Calculated properties

When K4Mg3H10 (I4/mmm) is calculated with r2SCAN meta-GGA, the B_0 is 30 GPa.
We ran r2SCAN meta-GGA on LaMgPdAg (R3m) and found that its B_0 is 64 GPa.
When AlV(BO3)2 (R-3) is calculated with r2SCAN+U, the B_0 is 216 GPa.
We ran r2SCAN meta-GGA on LaRuAl4 (Pmma) and found that its B_0 is 89 GPa.
We ran r2SCAN meta-GGA on Nb2Si (I4/mcm) and found that its B_0 is 200 GPa.
We ran r2SCAN meta-GGA on Y4Ni3Rh (Pmm2) and found that its B_0 is 85 GPa.
When V6GaAl (Amm2) is calculated with r2SCAN meta-GGA, the B_0 is 154 GPa.
We ran GGA-PBEsol on ZnAl5 (Cmmm) and found that its B_0 is 83 GPa.
We ran SevenNet-l3i5 (machine-learned potential) on MgCdCa2O4 (R3m) and found that its B_0 is 82 GPa.
When Hf4RhIn (P4/mmm) is calculated with GGA-PBEsol, the B_0 is 127 GPa.
We ran r2SCAN meta-GGA on LaCo2B2 (I4/mmm) and found that its B_0 is 144 GPa.
We ran r2SCAN+rVV10 on CsErZnTe3 (Cmcm) and found that its B_0 is 24 GPa.